First-principles data

r2SCAN predicts that MgZn4Se5 (Pmn2_1) has a total spin moment per formula unit of 0.00 μB.
r2SCAN predicts that BaGdPd2P2 (P6_3/mmc) (remark: the magnetic order is undecided) has a total spin moment per formula unit of 0.00 μB.